Calculated properties

Task: estimate the DFT-r2SCAN result for SrCaMg4Ag8 (space group P4/mmm, No. 123).
Answer: volume of the unit cell 290.8 Å³ and number of formula units Z 1

Task: estimate the DFT-PBE result for AlGa2N3 (space group P-3m1).
Answer: conventional cell volume 55.85 Å³ and number of formula units Z 1

Task: estimate the PET-OMAD-S (machine-learned potential) result for GaAlP2 (space group Pmm2).
Answer: cell volume 243.5 Å³ and number of formula units Z 3

Q: What does DFT-HSE06 give for BaSr2Mg2Cu2As2P2 (space group P-3, No. 147)?
A: The volume of the conventional unit cell (33 atoms) is 775.8 Å³.

Task: estimate the DFT (LDA) result for MgPd2Ag (space group Fm-3m, No. 225).
Answer: volume of the conventional unit cell (Z = 4) 240.0 Å³

Task: estimate the SevenNet-l3i5 (machine-learned potential) result for TiVO4 (space group P-421m, No. 113).
Answer: unit-cell volume 126.0 Å³ and number of atoms in the cell 12

Q: What does r²SCAN+rVV10 give for PtTe2 (space group P-3m1)?
A: The conventional cell volume (Z = 1) is 75.18 Å³ and the volume per atom is 25.06 Å³.

Q: What does DFT-r2SCAN give for LaRh5P3 (space group Cmcm, No. 63)?
A: The unit-cell volume (Z = 4) is 570.6 Å³.